| compound | symmetry | method | result |
|---|---|---|---|
| KFe<sub>2</sub>N<sub>2</sub> | I4/mmm, tetragonal | DFT (r2SCAN) | unit cell volume 155.8 Å³; number of atoms in the cell 10 |
| AsSbSTe<sub>2</sub> | Cm, monoclinic | DFT (PBEsol) | unit cell volume 539.3 Å³; number of atoms in the cell 20 |
| SiO<sub>2</sub> | P6<sub>3</sub>22, hexagonal | TPSSh | unit cell volume (Z = 4) 195.8 Å³; volume per atom 16.32 Å³ |
| D03 Ta<sub>3</sub>W | - | DFT (r2SCAN) | unit cell volume 277.9 Å³; number of formula units Z 4; volume per atom 17.37 Å³ |